| crystal | space group | theory | result |
|---|---|---|---|
| BaMoF₆ | R-3m | PBEsol+U+SOC | largest spin moment on one atom 1.660 μB; largest orbital moment on one atom, in size 0.682 μB |
| Cu₁₀In₅B₅AsS₁₉ | P1 | OFR2 | largest spin moment on one atom 0.141 μB |
| MnSn3O8 | R-3m | rev-vdW-DF2 | largest spin moment on one atom 2.827 μB; median energy of the optical transitions 5.168 eV |